| compound | space group | functional | net spin moment [μB/atom] |
|---|---|---|---|
| In2 Na1 Pd1 | P4/mmm | r²SCAN+rVV10 | 0.00 |